ZnCrN$_{2}$ (space group Pna2$_{1}$); r2SCAN, harmonic; harmonic vibrational entropy at 298 K from r2SCAN 74.0 J/(mol K); highest optical phonon frequency at the Gamma point calculated with r2SCAN without LO/TO splitting 648 cm⁻¹; r2SCAN most negative phonon frequency (0 if no imaginary modes) 0 cm⁻¹; lowest Γ-point optical phonon frequency (r2SCAN, negative if imaginary) 113 cm⁻¹; average phonon frequency (r2SCAN) 373 cm⁻¹; vibrational zero-point energy at the r²SCAN level 69.4 meV/atom
GdIn2O4 (space group R3m); PET-OMat, harmonic, at constant volume, on a structure that the potential relaxed and DFT didn't; harmonic heat capacity at 298 K by a learned potential 147.7 J/(mol K)
Mg$_{6}$Ni$_{5}$Rh (space group Cmmm); DFT (r2SCAN); hull distance 53 meV/atom; cohesive energy of the solid 3.42 eV per atom; D(E$_{F}$) 0.32 per eV per atom; bare Sommerfeld coefficient 9.1 mJ/(mol K²); theoretical density 5.42 g/cm3
BaCuTe$_{2}$ (space group I-4m2); r2SCAN+rVV10; hull distance 85 meV/atom; cohesive energy of the solid 3.85 eV per atom; D(E$_{F}$) 0.59 per eV per atom; bare Sommerfeld coefficient 5.52 mJ/(mol K²); theoretical density 6.34 g/cm3; formation energy per atom including spin-orbit coupling -1.010 eV per atom